SOGGA predicts that Nb2Mo2Co3 in P3m1 has a volume of the unit cell of 93.80 Å³ and a number of formula units Z of 1.
DFT (PBEsol) predicts that Cu3PSe4 in P-43m has a volume of the conventional unit cell of 161.0 Å³ and a number of atoms in the cell of 8.
hybrid DFT (HSE06) predicts that Cs2KMoBr4Cl2 in I4/mmm has a unit cell volume (Z = 2) of 723.4 Å³.
PET-OMat-S (machine-learned potential) gives Ga3AlN2AsP in Cm a volume of the unit cell of 260.5 Å³ and a number of formula units Z of 2.
PET-OMAD-S (machine-learned potential) gives ordered In0.8Al0.2Sb in Imm2 a unit cell volume (20 atoms) of 667.9 Å³.
r2SCANh predicts that Pb8Ti15MoO40 in Pm has a unit cell volume (Z = 1) of 839.7 Å³.
DFT (r2SCAN) predicts that CsInMo2O8 in P-3m1 has a cell volume (12 atoms) of 242.9 Å³.
DFT (PBE) predicts that Na2Ag2SeS in P4mm has a cell volume of 127.6 Å³ and a number of formula units Z of 1.